DFT results

1. Au1 Pt2 Zr2 in P4/mbm: r2SCAN meta-GGA ε2^inter(3 eV) 15, ε2^inter(5 eV) 9.4
2. Na2Al2Se3 in C2/m: r2SCAN meta-GGA mean atoms-in-molecules (AIM) charge on Na 0.86 e, mean atoms-in-molecules (AIM) charge on Se -1.58 e
3. Ba4Nb2TeO12 in R3m: r2SCAN meta-GGA E_hull 1 meV per atom, cohesive energy per atom 5.84 eV per atom, density 6.37 g/cm3, formation energy E_f calculated with spin–orbit coupling (SOC) -2.817 eV per atom
4. Bi1 Ir5 in P2_1/m, treated as non-magnetic: r2SCAN meta-GGA E_form 0.02 eV per atom
5. ordered Hf0.875Ti0.125O2 in P1, Ti_i center: r2SCAN with HSE06 band edges (remark: further charges may be stable) ZPL energy for hole capture by the +3 charge state 2.82 eV, relaxation energy for hole capture in charge state +3 1.01 eV, ⟨ħω⟩ (h⁺ capture, initial q = +3) 66 meV, lower limit on the Huang–Rhys factor for hole capture by a center of charge +3 15.3, classical nonradiative hole-trapping barrier (defect charge +3 before capture) 0.81 eV, peak photon energy emitted if hole capture by the +3 charge state is radiative 1.81 eV
6. Bi1 Cu3 O4 in Pm-3n: r2SCAN+U oxygen electric field gradient (EFG) asymmetry parameter 0.00, magnitude of CQ(O) 1.69 MHz, highest O NQR frequency 0.506 MHz
7. As2 S2 Se1 in P2_1/c, Sn_As center, 4e (0.29, 0.67, 0.98), under optimal growth conditions for forming this defect: r2SCAN+rVV10 with HSE06 band edges formation energy in the +1 charge state with the Fermi level at the valence band maximum 0.83 eV, formation energy in the 0 charge state with the Fermi level at the valence band maximum 1.14 eV, formation energy in the -1 charge state with the Fermi level at the valence band maximum 1.89 eV
8. Ag4 Bi1 F10 in I4/m: r2SCAN meta-GGA on-site magnetic moment m_Ag 0.46 Bohr magnetons